Simulation summary

With r2SCAN with spin–orbit coupling, we obtain for Fe4Co4Ni5 (I4/m, #87) an orbital contribution to the Co magnetic moment with spins oriented along the c axis of 0.068 μ_B and a Co orbital moment for magnetization along the a axis of 0.068 μ_B.
Calculations on Fe2Ni2Pd2Pt (C2/m, #12) with r2SCAN with spin–orbit coupling yield a m_orb(Ni) for M ∥ b of 0.051 μ_B.